When hexagonal PrCuPb (space group P6₃/mmc) is calculated with DFT-r2SCAN, the mean Bader basin volume V_Bader of Pr is 22.6 Å3, the mean Bader basin volume V_Bader of Cu is 19.2 Å3 and the mean Bader basin volume V_Bader of Pb is 32.9 Å3. When Hf3AuC2 (space group P63/mmc) is calculated with DFT-r2SCAN, the mean Bader basin volume V_Bader of Hf is 12.3 Å3, the mean Bader basin volume V_Bader of Au is 25.8 Å3 and the mean Bader basin volume V_Bader of C is 14.0 Å3. We ran r2SCAN+U on monoclinic CaCoTeO₆ (space group Cc) and found that its mean Bader basin volume V_Bader of Ca is 12.3 Å3, its mean Bader basin volume V_Bader of Co is 6.7 Å3, its mean Bader basin volume V_Bader of Te is 8.5 Å3 and its mean Bader basin volume V_Bader of O is 13.7 Å3. When orthorhombic perovskite scandium chromite is calculated with r2SCAN+U, the mean Bader basin volume V_Bader of Sc is 8.4 Å3, the mean Bader basin volume V_Bader of Cr is 7.4 Å3 and the mean Bader basin volume V_Bader of O is 11.3 Å3. When rhombohedral Rb₄VF₆ (space group R3̄c) is calculated with r2SCAN+U, the mean Bader basin volume V_Bader of Rb is 25.5 Å3, the mean Bader basin volume V_Bader of V is 10.1 Å3 and the mean Bader basin volume V_Bader of F is 16.0 Å3. When LaIrF6 (space group Fm-3m) is calculated with DFT-r2SCAN, the mean Bader basin volume V_Bader of La is 19.7 Å3, the mean Bader basin volume V_Bader of Ir is 14.2 Å3 and the mean Bader basin volume V_Bader of F is 16.5 Å3. When tetragonal Ba₂Sr₂Sb₂S (space group I4/mmm) is calculated with r2SCAN+rVV10, the mean Bader basin volume V_Bader of Ba is 33.9 Å3, the mean Bader basin volume V_Bader of Sr is 20.2 Å3, the mean Bader basin volume V_Bader of Sb is 66.4 Å3 and the mean Bader basin volume V_Bader of S is 29.8 Å3. When monoclinic CsTi₂Br₉ (space group P2/c) is calculated with r2SCAN+rVV10, the mean Bader basin volume V_Bader of Cs is 37.1 Å3, the mean Bader basin volume V_Bader of Ti is 9.2 Å3 and the mean Bader basin volume V_Bader of Br is 35.0 Å3.